Calculated properties

HfZr2PtAu2Al3 in Amm2 / DFT-r2SCAN / stiffness matrix element C44 68.5 GPa / stiffness matrix element C55 103 GPa / stiffness matrix element C66 104 GPa
ScPd in Cmcm / DFT-r2SCAN / unit-cell parameter a 3.377 Å / lattice constant b 9.843 Å / unit-cell parameter c 4.477 Å / crystal density 6.758 g/cm3 / mean nearest-neighbour distance 2.691 Å / shortest interatomic contact 2.691 Å